Computed values

formula  symmetry  method  result
rhombohedral Nb₄Pt  R-3m, #166  r2SCAN  volume of the conventional unit cell (hexagonal axes) 259.7 Å³; number of atoms in the cell 15
tetragonal LaYSbO₄I  I4/mmm, #139  HSE06  conventional cell volume 586.3 Å³; number of formula units Z 4